Calculated properties

Calculations on cubic CoFeGaV [F-43m, #216] with r²SCAN yield a shear modulus of 110 GPa and a Young's modulus of 276 GPa. With r²SCAN, we obtain for tetragonal Co4Fe3Ge [P4/mmm, #123] a density of 8.56 g/cm³, an energy above competing phases of 6 meV/atom, a cohesive energy of 4.80 eV/atom and a states at Fermi level of 0.24 per eV per atom.